DFT results

Task: estimate the r2SCAN meta-GGA result for SZn (No. 156).
Answer: strongest infrared line 274 cm-1, strongest infrared line's intensity 344 km/mol, total infrared intensity 535 km/mol and highest polar longitudinal frequency 343 cm-1
Measurements on SZn (phase not stated) find a zone-centre LO phonon of 357 cm⁻¹ (polar optical phonon).

Task: estimate the r2SCAN meta-GGA result for BrHoMoO4 (No. 2).
Answer: strongest infrared line 731 cm-1, strongest infrared line's intensity 1420 km/mol, total infrared intensity 5604 km/mol and highest polar longitudinal frequency 981 cm-1

Q: What does r2SCAN+U and HSE06 give for Sr2ScWO6 (R-3)?
A: The strongest infrared line is 576 cm-1, the strongest infrared line's intensity is 2901 km/mol, the total infrared intensity is 12663 km/mol and the highest polar longitudinal frequency is 733 cm-1.

Q: What does r2SCAN+U and HSE06 give for Ba2MoNdO6 (No. 2)?
A: The strongest infrared line is 516 cm-1, the strongest infrared line's intensity is 2401 km/mol, the total infrared intensity is 13356 km/mol and the highest polar longitudinal frequency is 733 cm-1.